Calculations on BaPdAl3 in Cmcm with r2SCAN yield a bulk modulus B0 of 65 GPa. Calculations on La2NiAuN in P4/mmm with r2SCAN yield a bulk modulus B0 of 102 GPa. Calculations on Tl3HoS3 in P21/m with r²SCAN+rVV10 yield a bulk modulus B0 of 25 GPa. Calculations on Ru2Re3O12 in Cmm2 with r2SCAN yield a bulk modulus B0 of 214 GPa. With r²SCAN+rVV10, we obtain for C10H12ClN3O in P-1 a bulk modulus B0 of 15 GPa. With r²SCAN+rVV10, we obtain for Ga2Se2S in R3m a bulk modulus B0 of 41 GPa. With r2SCAN, we obtain for TiCoGe in P63/mmc a bulk modulus B0 of 180 GPa. Calculations on CaRu2O6 in P-31m with PBEsol yield a bulk modulus B0 of 105 GPa. Calculations on Cd5TeSe4 in I-4 with r²SCAN+rVV10 yield a bulk modulus B0 of 51 GPa. With r2SCAN, we obtain for La3ZrZn4 in P4/mmm a bulk modulus B0 of 57 GPa. With r2SCAN, we obtain for Sc3FeAl3Sn2 in P-62m a bulk modulus B0 of 85 GPa. With r²SCAN+rVV10, we obtain for Ba2Mg2Bi3 in C2/m a bulk modulus B0 of 34 GPa. With r2SCAN, we obtain for Ti2Pt2Au in P4/mbm a bulk modulus B0 of 185 GPa. With SevenNet-l3i5+D3(BJ) (machine-learned potential), we obtain for Ba3Al3Ge2SbO14 in P321 a bulk modulus B0 of 98 GPa. With r²SCAN+U, we obtain for La2NiO4 in P42/ncm a bulk modulus B0 of 137 GPa. With r2SCAN, we obtain for W2FeB2 in P4/mbm a bulk modulus B0 of 318 GPa.